Q: What does DFT-r2SCAN give for Zr2NiRuSb2 (I-42d)?
A: The K_0 is 142 GPa.

Q: What does DFT-PBEsol give for HfZr3Ti4As4 (Amm2)?
A: The K_0 is 150 GPa.